Computed values

the Na0.5K0.5SbO3/NaSb0.5Ta0.5O3 heterojunction, coherently strained to (001)-oriented SrTiO3 was studied in a dielectric-dependent hybrid with spin–orbit coupling (remark: this method failed a lab check: barrier for electrons), where its Ec(NaTa0.5Sb0.5O3) - Ec(K0.5Na0.5SbO3) equals 2.790 eV. Within r²SCAN+rVV10, Be3Bi2P4 in P1, triclinic is found to have a density of 5.27 g cm⁻³, a formation energy ΔEcp relative to the most competing phases of 69 meV/atom, an E_coh of 3.66 eV atom⁻¹ and a density of states at the Fermi level of 0.06 per eV per atom. Within r²SCAN+U, ZnNi4O5 in Immm is found to have a largest phonon frequency in the Brillouin zone of 570 cm⁻¹, a frequency of the uppermost LO branch as q → 0 of 565 cm⁻¹, a centroid of the phonon DOS of 314 cm⁻¹, a Debye characteristic temperature from the first moment of the phonon spectrum of 602 K, a width of the largest phonon bandgap of 0 cm⁻¹ and a phonon zero-point energy EZP of 58.4 meV/atom. TaCoNiIr in Pmmm, orthorhombic was studied in r²SCAN, where its rigidity modulus equals 144 GPa, its elastic modulus equals 367 GPa, its transverse contraction ratio equals 0.27, its density equals 15.6 g cm⁻³, its B equals 267 GPa and its elastic anisotropy (universal index) equals 0.50.